Computed values

1. double perovskite Ca2FeOsO6 (10-1) surface (No. 14), half a layer of O termination above half a layer of O, O, Ca2FeOs, O, 2 O, 2 O and O, from the bulk band edges: r2SCAN+U VBM depth below vacuum 5.00 eV
2. chalcopyrite ZnGeN2 (101) surface, half a layer of N termination above Zn, from the bulk band edges: DFT (r2SCAN) VBM depth below vacuum 6.26 eV
3. Ba2AlSbO6 (100) surface (No. 225), AlSbO4 termination above Ba2O2, from the bulk band edges: hybrid DFT (HSE06) VBM depth below vacuum 7.32 eV
4. Tl5InS4 (No. 12), nanosheet, 2 layers: hybrid DFT (HSE06) VBM depth below vacuum 4.87 eV
5. half-Heusler DyNiBi (100) surface, half a layer of Ni termination above DyBi, from the bulk band edges: DFT (r2SCAN) (remark: 4f levels left out) VBM depth below vacuum 3.67 eV
6. sulfoapatite Ba10(PO4)6S (01-11) surface, O termination above Ba, O, O, PO, Ba, O, Ba, O, P and BaO3, from the bulk band edges: hybrid DFT (HSE06) VBM depth below vacuum 4.63 eV
7. BaIrF6 (14-50) surface (No. 148), F (out of BaIrF2) termination above half a layer of F, half a layer of F, BaIrF (out of BaIrF2) and 2 F, from the bulk band edges: hybrid DFT (HSE06) VBM depth below vacuum 8.41 eV
8. Ag2MgF8 (P21/c), (011) surface, ending in F over F (out of AgF), Ag (out of AgF), F and F, from the bulk band edges: DFT (r2SCAN) VBM depth below vacuum 9.91 eV
9. Ge2SeTe, nanosheet, -1.5% biaxial strain in its plane: HLE17 (remark: doubtful) VBM depth below vacuum 5.19 eV
10. K2W4O13 (0001) surface (No. 147): DFT (r2SCAN) VBM depth below vacuum 7.06 eV
11. In2AlP3 (001) surface (No. 119), half a layer of In termination above P and Al, from the bulk band edges: DFT (r2SCAN) VBM depth below vacuum 4.97 eV
12. Cd2Si2AsP3 (11-1) surface (No. 5), P termination above CdSi, from the bulk band edges: hybrid DFT (HSE06) VBM depth below vacuum 5.64 eV
13. Ag2InGaTe2Se2 (110) surface (No. 5), Se termination above Ga, from the bulk band edges: hybrid DFT (HSE06) VBM depth below vacuum 5.84 eV
14. SnGeTe2 (10-11) surface (No. 166), half a layer of Sn termination above Te, from the bulk band edges: r2SCAN+rVV10 VBM depth below vacuum 4.18 eV
15. ScSb5Se6Te3 (No. 8), nanosheet, 1 layer: DFT-LDA (remark: doubtful) VBM depth below vacuum 4.81 eV
16. ScInN2 (11-20) surface (No. 156), 5.3 Å film: DFT (r2SCAN) VBM depth below vacuum 4.54 eV
17. CuZnV2O7 (001) surface (No. 5), Cu termination above O, from the bulk band edges: DFT (r2SCAN) VBM depth below vacuum 7.08 eV
18. LiUN2 (I41/amd), (103) surface, ending in U over N, from the bulk band edges: DFT (r2SCAN) VBM depth below vacuum 2.42 eV
19. MnTi2S6 (P-3m1), (0001) surface, ending in S over Ti, S, S and Mn, from the bulk band edges: r2SCAN+rVV10 VBM depth below vacuum 6.07 eV
20. Cu2SnCl6 (R-3), sheet, 1 layer: HSEsol VBM depth below vacuum 7.03 eV
21. Y2CoF8 (001) surface (No. 12), F (out of 3 F) termination above Co, from the bulk band edges: r2SCAN+U VBM depth below vacuum 8.82 eV
22. W3TeO12 (100) surface (No. 1), 2 O termination above O and WTe, from the bulk band edges: DFT (r2SCAN) VBM depth below vacuum 9.58 eV
23. α-CaH2 (101) surface, CaH termination above H, from the bulk band edges: hybrid DFT (HSE06) VBM depth below vacuum 4.81 eV
24. orthorhombic CaGeO3 perovskite (010) surface, O termination above Ge, from the bulk band edges: hybrid DFT (HSE06) VBM depth below vacuum 8.19 eV